## Cs2Pb2I2Cl3Br (Amm2)
DFT-PBEsol results
unit-cell volume: 774.5 Å³
number of formula units Z: 2
volume per atom: 38.73 Å³

## monoclinic Ba2SbSnAs (No. 11)
optPBE-vdW results
unit-cell volume (10 atoms): 395.9 Å³
volume per atom: 39.59 Å³

## rhombohedral Bi2AuTe5 (No. 166)
r2SCAN+D4 results
unit-cell volume (hexagonal axes, Z = 3): 738.2 Å³

## orthorhombic Si2C3 (No. 74)
HSE06+D3(BJ) results
unit-cell volume (20 atoms): 208.4 Å³

## orthorhombic BaTeSe (No. 46)
DFT-r2SCAN results
unit-cell volume (Z = 4): 425.8 Å³

## Ti4C3 (C2/m)
r2SCAN+SOC results
unit-cell volume (Z = 2): 161.4 Å³

## rhombohedral PtN2O2 (No. 166)
rev-vdW-DF2 results
unit-cell volume (hexagonal axes): 205.8 Å³
number of formula units Z: 3

## CaSbAsO6 (P312)
DFT-r2SCAN results
unit-cell volume: 112.3 Å³
number of atoms in the cell: 9
volume per atom: 12.48 Å³

## monoclinic YIr3B2 (No. 12)
DFT-r2SCAN results
unit-cell volume (24 atoms): 335.0 Å³
volume per atom: 13.96 Å³

## cubic CoCu (No. 221)
SevenNet-0 (machine-learned potential) results
unit-cell volume: 22.94 Å³
number of atoms in the cell: 2
volume per atom: 11.47 Å³

## orthorhombic PtCuAl (No. 74)
DFT-r2SCAN results
unit-cell volume: 160.7 Å³
number of atoms in the cell: 12

## monoclinic B5AsN4 (No. 4)
r2SCAN+rVV10 results
unit-cell volume (Z = 8): 776.0 Å³